Calculations on TaPt2 intermetallic (Cmcm) with HSE06 hybrid DFT yield a conventional cell volume of 192.3 Å³ and a number of atoms in the cell of 12.
With rVV10, we obtain for the niobium manganese oxide NbMn2O6 (C2/m) a conventional cell volume of 207.8 Å³ and a number of formula units Z of 2.
Calculations on Sc2Si3Ge (Pm) with PET-OMat-S (machine-learned potential) yield a unit cell volume of 103.9 Å³ and a number of formula units Z of 1.
With PET-MAD-S 1.6 (machine-learned potential), we obtain for FeAs2 (Pnnm) a cell volume of 89.89 Å³ and a number of formula units Z of 2.
With r2SCAN meta-GGA, we obtain for the lanthanum chromium nitride LaCrN2 (Fdd2) a unit cell volume (32 atoms) of 453.4 Å³.
Calculations on the potassium lutetium niobium oxide K3LuNb2O8 (P-3m1) with r2SCAN meta-GGA yield a unit cell volume of 239.6 Å³, a number of atoms in the cell of 14 and a volume per atom of 17.11 Å³.
With DFT-LDA, we obtain for Al2SbBi (P-4m2) a unit cell volume of 118.7 Å³ and a number of formula units Z of 1.
Calculations on the cesium rubidium tantalum selenide Cs2RbTaSe8 (I-42m) with MACE-MPA-0 (machine-learned potential) (remark: doubtful: it relaxed to a cell whose proportions differ from the given one's by over 8%) yield a unit-cell volume of 861.7 Å³ and a number of formula units Z of 2.
With r2SCAN meta-GGA, we obtain for the silver zinc aluminum oxide AgZnAlO3 (C2/m) a cell volume V of 829.4 Å³ and a number of formula units Z of 12.
With PET-MAD-S 1.6 (machine-learned potential), we obtain for the hafnium zirconium molybdenum nitride HfZr2MoN4 (P-6m2) a volume of the conventional unit cell of 90.36 Å³ and a number of atoms in the cell of 8.
Calculations on LiMnTeO6 (P312) with r2SCAN meta-GGA yield a unit cell volume (Z = 1) of 97.56 Å³.
With r2SCAN meta-GGA, we obtain for SrSn2Bi intermetallic (P4/mmm) a volume of the unit cell (Z = 1) of 119.8 Å³ and a volume per atom of 29.96 Å³.
With MS2, we obtain for TaNbW2 intermetallic (Imm2) a volume of the conventional unit cell of 132.2 Å³ and a number of formula units Z of 2.
Calculations on the silver germanide AgGe (Cmcm) with DFT (PBEsol) yield a volume of the unit cell of 140.9 Å³ and a number of formula units Z of 4.
With r2SCAN+D4, we obtain for AgMgZnGaS4 (I-4) a conventional cell volume of 336.5 Å³, a number of formula units Z of 2 and a volume per atom of 21.03 Å³.
Calculations on RbLi2TeF (P4/mmm) with DFT (PBEsol) yield a volume of the conventional unit cell (Z = 1) of 114.4 Å³.